Simulation summary

| compound | space group | functional | average volume per atom [Å³ per atom] |
|---|---|---|---|
| SrRhPdGe2 | No. 129 | DFT (r2SCAN) | 19 |